First-principles data

HSE06 with spin–orbit coupling run on Ba1 O5 Si2 (space group Pnma), mobile electrons finished: maximum power factor divided by relaxation time at 300 K = 2.9 ×10¹⁰ W/(m K² s), maximum power factor divided by relaxation time at 600 K = 8.4 ×10¹⁰ W/(m K² s), maximum power factor divided by relaxation time at 900 K = 15 ×10¹⁰ W/(m K² s)
r²SCAN with spin–orbit coupling run on Ba3Sc2S6 (space group I4/mmm), electrons finished: maximum power factor divided by relaxation time at 300 K = 4.9 ×10¹⁰ W/(m K² s), maximum power factor divided by relaxation time at 600 K = 9.5 ×10¹⁰ W/(m K² s), maximum power factor divided by relaxation time at 900 K = 15 ×10¹⁰ W/(m K² s)
r²SCAN with spin–orbit coupling run on zircon-type TmVO₄, p-type carriers finished: maximum power factor divided by relaxation time at 300 K = 13 ×10¹⁰ W/(m K² s), maximum power factor divided by relaxation time at 600 K = 36 ×10¹⁰ W/(m K² s), maximum power factor divided by relaxation time at 900 K = 51 ×10¹⁰ W/(m K² s)
r²SCAN with spin–orbit coupling run on Ge2 O6 Zr1 (space group C2/c), mobile electrons finished: maximum power factor divided by relaxation time at 300 K = 7.7 ×10¹⁰ W/(m K² s), maximum power factor divided by relaxation time at 600 K = 19 ×10¹⁰ W/(m K² s), maximum power factor divided by relaxation time at 900 K = 27 ×10¹⁰ W/(m K² s)
r²SCAN with spin–orbit coupling run on MgHgO2 (space group C2/c), electrons finished: maximum power factor per unit relaxation time (PF/τ) for Seebeck magnitudes ≥ 100 μV/K at 300 K = 3.8 ×10¹⁰ W/(m K² s), maximum power factor per unit relaxation time (PF/τ) for Seebeck magnitudes ≥ 100 μV/K at 600 K = 20 ×10¹⁰ W/(m K² s)
HSE06 with spin–orbit coupling run on BaTiN₂ (barium titanium nitride) (space group P4/nmm), mobile electrons finished: maximum power factor divided by relaxation time at 300 K = 7.1 ×10¹⁰ W/(m K² s), maximum power factor divided by relaxation time at 600 K = 14 ×10¹⁰ W/(m K² s), maximum power factor divided by relaxation time at 900 K = 19 ×10¹⁰ W/(m K² s)
r²SCAN with spin–orbit coupling run on Ag1 As1 In2 Te2 (space group I4̄m2), mobile electrons (remark: The undoped crystal's own electrons and holes change the coefficient by 10 μV/K or more up to 10¹⁸ per cm³ at 600 K and up to 10¹⁹ at 900 K, and the second set's often at heavier doping and lower temperature too. Those values hang on the gap, and on giving electrons and holes the same relaxation time. r2SCAN usually makes a gap too narrow. HSE06 gives these bands a gap of 0.34 eV) finished: maximum power factor per unit relaxation time (PF/τ) for Seebeck magnitudes ≥ 100 μV/K at 300 K = 0.43 ×10¹⁰ W/(m K² s), maximum power factor per unit relaxation time (PF/τ) for Seebeck magnitudes ≥ 100 μV/K at 600 K = 1.5 ×10¹⁰ W/(m K² s)
r²SCAN with spin–orbit coupling run on zircon-type SmAsO₄, mobile electrons finished: maximum power factor divided by relaxation time at 300 K = 2.8 ×10¹⁰ W/(m K² s), maximum power factor divided by relaxation time at 600 K = 8.7 ×10¹⁰ W/(m K² s), maximum power factor divided by relaxation time at 900 K = 20 ×10¹⁰ W/(m K² s)
r²SCAN with spin–orbit coupling run on Ba₂LaNbO₆ (barium lanthanum niobium oxide) (space group C2/m), p-type carriers finished: maximum power factor divided by relaxation time at 300 K = 24 ×10¹⁰ W/(m K² s), maximum power factor divided by relaxation time at 600 K = 37 ×10¹⁰ W/(m K² s), maximum power factor divided by relaxation time at 900 K = 43 ×10¹⁰ W/(m K² s)
HSE06 with spin–orbit coupling run on O6 Se2 Te1 (space group P2₁/c), mobile electrons finished: maximum power factor per unit relaxation time (PF/τ) for Seebeck magnitudes ≥ 100 μV/K at 300 K = 4.1 ×10¹⁰ W/(m K² s)
HSE06 with spin–orbit coupling run on Sr4Bi2S (space group Cmce), electrons finished: maximum power factor per unit relaxation time (PF/τ) for Seebeck magnitudes ≥ 100 μV/K at 300 K = 1.1 ×10¹⁰ W/(m K² s), maximum power factor per unit relaxation time (PF/τ) for Seebeck magnitudes ≥ 100 μV/K at 600 K = 3.1 ×10¹⁰ W/(m K² s)
HSE06 with spin–orbit coupling run on ZrAs₂ (zirconium arsenide) (space group Pnma), p-type carriers finished: maximum power factor divided by relaxation time at 300 K = 3.4 ×10¹⁰ W/(m K² s), maximum power factor divided by relaxation time at 600 K = 7.7 ×10¹⁰ W/(m K² s), maximum power factor divided by relaxation time at 900 K = 11 ×10¹⁰ W/(m K² s)